Simulation summary

At the r2SCAN meta-GGA level, the (100) surface of Sc5As2Se (Pnma) (ending in half a plane of Sc over Se, 2 Sc, 2 As, Sc, Sc, Sc, Sc, 2 As, 2 Sc, Se, 2 Sc and Se) shows a tensile surface stress averaged over directions of 1.4 N/m.